TPSS gives SrMgGaAl2 (Imm2) an enthalpy of formation of -0.27 eV per atom. HSE06 predicts that Sc2Pd3Sn2 (R3m) has an enthalpy of formation of -1.03 eV per atom. r2SCAN+rVV10 predicts that S3 Ta1 (P21/m, #11) has a mean on-site force constant Φii of Ta of 299 N/m and a mean on-site force constant Φii of S of 158 N/m. r2SCAN+U predicts that CaCo3V4O12 (P1) has a mean on-site force constant Φii of Ca of 91 N/m, a mean on-site force constant Φii of Co of 163 N/m, a mean on-site force constant Φii of V of 332 N/m and a mean on-site force constant Φii of O of 197 N/m.